DFT results

Compound, Space group, Theory, Result
rhombohedral CmHCl2, "R3m, #160", r2SCAN+rVV10, minimum Cm–H interatomic distance 2.21 Å; minimum Cm–Cl interatomic distance 2.84 Å
tetragonal Hf4CN, "I41md, #109", r2SCAN, NN Hf–N separation 2.23 Å; NN Hf–C separation 2.26 Å